At the WC level, Fe4GaAlB4 (Cmmm) (remark: another spin order may be lower) shows a magnetic moment per formula unit of 4.72 μB.
At the DFT-HSE06 level, rhombohedral Sr3Be2O3Te2 (#155) shows a magnetic moment of 0.00 μB per formula unit.
According to DFT-r2SCAN, orthorhombic BaMg5Sn2 (#71) has a magnetic moment per formula unit of 0.00 μB.
At the DFT-r2SCAN level, hexagonal Sc2Fe3Cu (#194) shows a net moment per formula unit of 5.62 μB.
According to DFT-r2SCAN, Au4O(SO4) (P-4) has a magnetic moment of 0.00 μB per formula unit.
At the DFT-r2SCAN level, cerussite (lead carbonate) shows a magnetic moment of 0.00 μB/formula unit.
According to DFT-r2SCAN, tetragonal CoFeRhSe4 (#91) has a total spin moment of 0.00 μB/formula unit.
At the PBE+U level, tetragonal Al2VO5 (#141) shows a net magnetic moment of 0.00 μB/formula unit.
According to DFT-r2SCAN, orthorhombic TaNb5InSb (#25) has a magnetic moment of 0.00 μB/formula unit.
At the PBE+U level, orthorhombic Ba4Co6MoO16 (#42) shows a magnetic moment of 0.00 μB/formula unit.
According to DFT-r2SCAN, rhombohedral RbY3Pt8 (#160) has a net magnetic moment of 0.00 μB/formula unit.
At the r²SCAN+U level, cubic CdSn4S8 (#216) shows a net magnetic moment of 0.00 μB per formula unit.
At the DFT-r2SCAN level, rhombohedral MnCo2ZnAl4 (#166) shows a total magnetic moment of 0.00 μB per formula unit.
According to r²SCAN+D4, monoclinic Zn8AsP7Se8S16 (#8) has a total magnetic moment of 0.00 μB/formula unit.
At the r²SCAN+U level, LuMnO3 (Pnma) shows a magnetic moment of 4.0 μB per formula unit.
At the DFT-r2SCAN level, orthorhombic RuInGa (#43) shows a magnetic moment of 0.00 μB/formula unit.
According to DFT-PBEsol, SnMoO4 (I41md) has a total spin moment per formula unit of 1.89 μB.
At the DFT-PBEsol level, orthorhombic PdCoNi4 (#47) (remark: another spin order may be lower) shows a magnetic moment per formula unit of 4.65 μB.
At the DFT-PBEsol level, monoclinic Ca2Mo2C3 (#12) shows a total magnetic moment of 0.00 μB/formula unit.
According to HSEsol, triclinic Sr5Sc12TeSe24 (#2) has a total spin moment of 0.00 μB per formula unit.
At the r²SCAN+rVV10 level, tetragonal Cs2OsO4Cl2 (#81) shows a total spin moment per formula unit of 0.00 μB.
According to r²SCAN+rVV10, monoclinic TlPb2BrCl6 (#12) has a total magnetic moment of 0.00 μB/formula unit.
According to DFT-r2SCAN, rhombohedral In2GeP2 (#160) has a magnetic moment of 0.00 μB per formula unit.
According to DFT-PBE, tetragonal Pb3IF5 (#85) has a total magnetic moment of 0.00 μB per formula unit.
According to DFT-r2SCAN, KAlCrO4 (Imm2) (remark: another spin order may be lower) has a magnetic moment of 1.99 μB per formula unit.
According to DFT-r2SCAN, monoclinic BaIn2O4 (#13) has a net magnetic moment of 0.00 μB per formula unit.
At the DFT-HSE06 level, Ti4Fe2Ir4Pd2ZnGa3 (Fmm2) (remark: another spin order may be lower) shows a magnetic moment of 3.96 μB per formula unit.
According to DFT-r2SCAN, tetragonal Mg4RhAg3 (#123) has a magnetic moment per formula unit of 0.00 μB.
According to r²SCAN+rVV10, triclinic Cr2SiOSe4 (#2) (remark: the magnetic order is undecided) has a total spin moment of 6.01 μB per formula unit.
According to DFT-PBE, Fe2OF3 (Amm2) (remark: doubtful) has a magnetic moment per formula unit of 6.66 μB.
At the DFT-r2SCAN level, Gd4TiO4Se4 (C2/m) shows a total spin moment of 0.00 μB/formula unit.
According to revPBE, alpha-manganese arsenide has a magnetic moment of 3.13 μB per formula unit.